{"compound": "Ag2ZnSiSSe3", "space_group": "Cm, #8", "method": "HSE06", "calculated minimum direct band gap [eV]": 1.650}
{"compound": "Mn4AlC2As", "space_group": "P-6m2, #187", "system": "ferromagnetic configuration", "method": "GGA-PBEsol", "ΔHf [eV atom⁻¹]": -0.17}
{"compound": "La3Ga8Al3", "space_group": "Immm", "method": "r²SCAN", "minimum Ga–Ga interatomic distance [Å]": 2.62, "shortest Ga–Al bond length [Å]": 2.64, "shortest La–Ga bond length [Å]": 3.18}
{"compound": "Bi8Te9", "space_group": "R-3m", "method": "r2SCAN+rVV10", "remark": "may be too low, without LO-TO splitting", "phonon cutoff frequency [cm^-1]": 144}